{"compound": "ordered In₁.₅Ga₀.₅O₃", "space_group": "R-3", "method": "G0W0 with the Bethe-Salpeter equation (from r²SCAN)", "remark": "estimated for the indirect exciton, with the direct one at 3.29 eV", "calculated G0W0+BSE optical gap [eV]": 3.17}
{"compound": "InTeS", "space_group": "P2₁/c", "method": "G0W0 with the Wannier-Mott model (from r²SCAN)", "remark": "estimated for the indirect exciton, with the direct one at 1.71 eV, and with the binding by the Wannier-Mott model", "calculated G0W0+BSE optical gap [eV]": 1.52}